First-principles data

Compound & Symmetry & Case & Functional & Remark & Linear specific heat coefficient γ [mJ/(mol K²)] \\
\hline
MoAu3Te4 & P-43m & - & PBEsol+DMFT & - & 31.488 \\
Sr$_{2}$NiCuP$_{2}$ (strontium nickel copper phosphide) & No. 187 & - & PBEsol+DMFT & - & 5.574 \\
CaRuC (calcium ruthenium carbide) & No. 129 & - & PBEsol+DMFT & - & 3.138 \\
Ti4WCu3 & P4/mmm & - & PBEsol+DMFT & - & 47.576 \\
Co & Fm-3m & (111) surface, 18.0 Å film & PBEsol+DMFT & - & 12.88 \\
Ta-Cr-Ir compound Ta$_{2}$CrIr & No. 123 & (001) in-plane biaxial strain of -1.2% & PBEsol+DMFT & - & 6.624 \\
Y-Ti-Ir-Al compound YTiIr$_{2}$Al & No. 119 & - & PBEsol+DMFT & - & 9.125 \\
ordered Nb$_{3}$In$_{0.5}$Ga$_{0.5}$ & No. 200 & - & PBEsol+DMFT & doubtful: the cell's symmetry or starting geometry may have kept it from a lower structure & 20.756 \\
Rh-Co-Pt compound RhCo$_{2}$Pt & No. 119 & - & PBEsol+DMFT & - & 47.72 \\
Ti-Co-Al compound Ti$_{4}$CoAl$_{3}$ & No. 8 & (010)-oriented surface, thickness t = 4.5 Å & PBEsol+DMFT & - & 63.040 \\
ordered Ta$_{2.5}$Nb$_{1.5}$N$_{3}$ & No. 12 & - & PBEsol+DMFT & - & 5.488 \\
Co2Ni3 & C2/m & - & PBEsol+DMFT & - & 121.50 \\